First-principles data

When NbO$_{8}$Ru$_{3}$ in C2/m is calculated with PBEsol, the unit cell volume (24 atoms) is 257.0 Å³.
We ran MACE-MPA-0+D3(BJ) (machine-learned potential) on Ga$_{5}$In$_{3}$Se$_{7}$Te in Cm and found that its cell volume is 876.4 Å³ and its number of formula units Z is 2.
When t-HfO$_{2}$ is calculated with PET-MAD-S 1.6+D3(BJ) (machine-learned potential), the cell volume (Z = 2) is 66.09 Å³.
When Ca$_{4}$MgO$_{6}$Zn in C2/m is calculated with HSE06, the unit cell volume (24 atoms) is 294.5 Å³.
When CdSi2 in P-3m1 is calculated with r2SCAN, the unit cell volume (3 atoms) is 59.70 Å³.
We ran r²SCAN+rVV10 on O$_{14}$Ta$_{3}$Tl$_{3}$Zn$_{2}$ in R$\bar{3}$m and found that its unit-cell volume (hexagonal axes, 66 atoms) is 818.4 Å³.
When Ni$_{4}$SbSn in P4mm is calculated with PBEsol, the unit cell volume (6 atoms) is 83.98 Å³.
When CsTaO3 in Pm-3m is calculated with HSE06, the volume of the unit cell (Z = 1) is 68.81 Å³.
When Au$_{6}$LiMn in Fm$\bar{3}$m is calculated with r2SCAN, the cell volume V is 536.3 Å³ and the number of atoms in the cell is 32.
When Al2GeSe in I-42d is calculated with HSE06, the unit cell volume is 380.3 Å³ and the number of atoms in the cell is 16.
When Ba$_{2}$NpO$_{6}$Ti in Fm$\bar{3}$m is calculated with r2SCAN, the unit cell volume (40 atoms) is 592.8 Å³ and the volume per atom is 14.82 Å³.
We ran SevenNet-0 (machine-learned potential) on HfCrTiN3 in Imm2 and found that its volume of the conventional unit cell (12 atoms) is 122.5 Å³.
When Fe$_{3}$Ga$_{3}$HfIr$_{3}$Ti$_{2}$ in Imm2 is calculated with PBEsol, the volume of the conventional unit cell (Z = 2) is 323.0 Å³.
We ran LDA on MoP in P$\bar{6}$m2 and found that its unit cell volume is 27.94 Å³ and its number of formula units Z is 1.
When Rh2CdZn3 in Cmmm is calculated with LDA, the conventional cell volume is 166.3 Å³ and the number of atoms in the cell is 12.
When MgF2 in Pnma is calculated with PBE, the volume of the unit cell is 149.2 Å³, the number of atoms in the cell is 12 and the volume per atom is 12.43 Å³.
When BaCaSr4In2O2 in I4/mmm, No. 139 is calculated with HSE06, the unit-cell volume is 563.9 Å³, the number of atoms in the cell is 20 and the volume per atom is 28.19 Å³.
When Li$_{3}$LuNd$_{2}$S$_{4}$Se$_{2}$ in P$\bar{3}$m1 is calculated with r2SCAN, the conventional cell volume (12 atoms) is 266.5 Å³.
We ran r²SCAN+rVV10 on rock salt SeSn and found that its cell volume V (Z = 4) is 214.6 Å³.
We ran PBE on Al$_{2}$CoPt in Imm2 and found that its unit-cell volume (Z = 6) is 317.1 Å³.
We ran r²SCANh on BeCa$_{16}$La$_{7}$O$_{48}$Sb$_{8}$ in P1 and found that its unit cell volume (Z = 1) is 1106 Å³.
We ran LDA on CO2 in C2/c and found that its unit cell volume is 155.5 Å³ and its number of atoms in the cell is 12.
When Zn3S2Se in Cm is calculated with r2SCAN, the conventional cell volume (Z = 4) is 494.2 Å³ and the volume per atom is 20.59 Å³.
When MnPS$_{3}$ in C2/m is calculated with r²SCAN+D4, the unit cell volume (Z = 4) is 410.0 Å³.